Simulation summary

In$_{2}$CuSn (#225)
functional: DFT (PBEsol)
unit cell volume: 354.5 Å³
number of formula units Z: 4
volume per atom: 22.16 Å³

KAs$_{4}$O$_{6}$I (#191)
functional: r2SCAN meta-GGA
unit cell volume: 225.0 Å³
number of formula units Z: 1

Zr$_{2}$Ti$_{2}$Pd$_{3}$PtSi$_{4}$ (#42)
functional: r2SCAN meta-GGA
unit cell volume (48 atoms): 851.3 Å³

Ba$_{2}$AsCl (#141)
functional: r2SCAN+rVV10
unit cell volume: 572.0 Å³
number of formula units Z: 4
volume per atom: 35.75 Å³

CuScSe$_{2}$ (#123)
functional: PET-OMat-S (machine-learned potential)
unit cell volume: 78.39 Å³
number of atoms in the cell: 4
volume per atom: 19.60 Å³

MgFeV4O12 (P2/m)
functional: r2SCAN+U
unit cell volume: 202.7 Å³
number of atoms in the cell: 18

LaB$_{2}$ (#139)
functional: DFT-LDA
unit cell volume: 106.7 Å³
number of formula units Z: 2

AgFe2Cl8 (C2/m)
functional: r2SCAN+U
unit cell volume (Z = 2): 651.9 Å³

Ni3Sb4 (C2/m)
functional: N12
unit cell volume (14 atoms): 248.8 Å³

BaIn$_{2}$Te$_{4}$ (#122)
functional: r2SCAN meta-GGA
unit cell volume: 1134 Å³
number of atoms in the cell: 28

V2CN (P4/mmm)
functional: DFT (PBE)
unit cell volume (4 atoms): 35.42 Å³

SrNiN (Pnma)
functional: r2SCAN meta-GGA
unit cell volume: 625.0 Å³
number of formula units Z: 12
volume per atom: 17.36 Å³

Ca2RhCuGa (Imm2)
functional: HISS
unit cell volume (10 atoms): 210.5 Å³

Na$_{2}$HfTeO$_{6}$ (#148)
functional: HISS+SOC
unit cell volume (hexagonal axes, 30 atoms): 350.9 Å³

Zr$_{2}$TiCu (#123)
functional: DFT (PBEsol)
unit cell volume: 72.44 Å³
number of atoms in the cell: 4

ZrB (R-3m)
functional: DFT (PBEsol)
unit cell volume (hexagonal axes, 12 atoms): 163.0 Å³

BaN6 (Fddd)
functional: HISS
unit cell volume: 969.1 Å³
number of atoms in the cell: 56

In$_{6}$P$_{3}$SbAs$_{2}$ (#157)
functional: PET-OMAD-S+D3(BJ) (machine-learned potential)
unit cell volume (12 atoms): 322.4 Å³

CsNaMgI4 (I-4)
functional: r2SCAN meta-GGA
unit cell volume (14 atoms): 667.4 Å³

ZrHgGeTe (#129)
functional: r2SCAN meta-GGA
unit cell volume: 203.7 Å³
number of atoms in the cell: 8

La$_{4}$ZrP$_{5}$ (#79)
functional: r2SCAN+rVV10
unit cell volume: 509.2 Å³
number of atoms in the cell: 20

In$_{2}$(CN$_{2}$)$_{3}$ (#167)
functional: r2SCAN meta-GGA
unit cell volume (hexagonal axes, Z = 6): 929.9 Å³

In4BSb5 (R3m)
functional: PET-OMat-S (machine-learned potential)
unit cell volume (hexagonal axes): 983.5 Å³
number of atoms in the cell: 30

Ta$_{4}$WC$_{5}$ (#166)
functional: DFT (PBE)
unit cell volume (hexagonal axes, Z = 3): 332.3 Å³